{"compound": "monoclinic Li2AgAsSe3S", "space_group": "Cm", "method": "GGA-PBEsol", "unit-cell volume (16 atoms) [Å³]": 360.5, "volume per atom [Å³]": 22.53}
{"compound": "orthorhombic Pt2Co5Cu", "space_group": "Cmmm", "method": "PET-OMat-S (machine-learned potential)", "unit-cell volume (16 atoms) [Å³]": 197.1, "volume per atom [Å³]": 12.32}
{"compound": "trigonal Ge3Te5", "space_group": "P-3m1", "method": "r²SCAN", "unit-cell volume (Z = 1) [Å³]": 235.8}
{"compound": "tetragonal NiCoSi4", "space_group": "P4/mmm", "method": "SevenNet-0 (machine-learned potential)", "unit-cell volume (Z = 1) [Å³]": 78.56, "volume per atom [Å³]": 13.09}
{"compound": "orthorhombic Ge2BiGa3S8", "space_group": "C222", "method": "GGA-PBE", "unit-cell volume [Å³]": 582.2, "number of formula units Z": 2}
{"compound": "rhombohedral SnGe", "space_group": "R-3m", "method": "GGA-PBE", "unit-cell volume (hexagonal axes) [Å³]": 359.0, "number of formula units Z": 6}
{"compound": "orthorhombic Fe3Ni2", "space_group": "Fmmm", "method": "GGA-PBEsol", "unit-cell volume [Å³]": 216.2, "number of atoms in the cell": 20}
{"compound": "Li8Mn3Si4O15", "space_group": "Cm", "method": "HSE", "unit-cell volume [Å³]": 1277, "number of formula units Z": 4, "volume per atom [Å³]": 10.64}